Simulation summary

Crystal  Symmetry  Method  Remark  Result
Ni10CoMn  C2/m, No. 12  optB88-vdW  another spin order may be lower  net moment 10.75 μB/formula unit
Ag2Pt9Cr  P4/mmm, No. 123  HISS  another spin order may be lower  total magnetic moment 3.23 μB per formula unit
PuK2RbF6  P21/c, No. 14  r2SCAN  -  net moment m per formula unit 5.0 μB
RuVHf2  P4/mmm, No. 123  LDA  not the ground state  net moment m per formula unit 0.00 μB